Compound; Symmetry; Functional; Long-wavelength refractive index; ε∞; Refractive index n (λ = 589 nm); Static electronic birefringence; Birefringence at a wavelength of 589 nm; Reciprocal dispersive power
RhAlO3; P6_3/mmc; r2SCAN shifted to the HSE06 gap; 2.22; 4.94; 2.30; 0.236; 0.271; 20
PdMgF6; R-3; r2SCAN shifted to the HSE06 gap; 1.71; 2.92; 1.75; 0.018; 0.021; 26